Calculated properties

formula  space group  functional  result
YNiCuZn  R3m  SevenNet-0 (machine-learned potential)  unit cell volume (hexagonal axes, 12 atoms) 206.5 Å³
AlY2N3  Immm  HSE06  unit cell volume (Z = 2) 151.4 Å³; volume per atom 12.62 Å³